Zr5Sn2Ge2 [#64]; r²SCAN; ħω_p: 2.60 eV; rms electron group velocity at E_F: 3.04 ×10⁵ m/s; electrical resistivity times electron MFP: 23.3 ×10⁻¹⁶ Ω m²; lowest Drude plasma frequency: 1.93 eV; max. plasma freq.: 2.90 eV; ρ × λ (best axis): 19.4 ×10⁻¹⁶ Ω m²